Computed values

formula & space group & method & remark & V/N [A^3/atom] \\
\hline
tetragonal Zr$_2$Ir$_5$AlB$_2$ & P4/mbm, tetragonal & r2SCAN & - & 13.7 \\
rhombohedral Ta$_2$Nb$_3$Ti$_2$ & R-3m, rhombohedral & r2SCAN & - & 17.7 \\
cubic HfCoCu$_4$ & F-43m, cubic & r2SCAN & doubtful & 13.0 \\
Ca3Pd2Ga7 & R-3m & r2SCAN & - & 19.0 \\
rhombohedral CsSr$_2$O$_6$I & R-3, rhombohedral & PBEsol & - & 17.6 \\
trigonal ordered TaW$_{0.5}$Mo$_{0.5}$N$_2$ & P3m1, trigonal & PBEsol & - & 10.2 \\
rhombohedral La$_3$Rh$_7$Pd$_2$ & R-3m, rhombohedral & r2SCAN & - & 18.2 \\
trigonal In$_4$Bi & P-3m1, trigonal & PET-OMAD-S (machine-learned potential) & - & 26.9 \\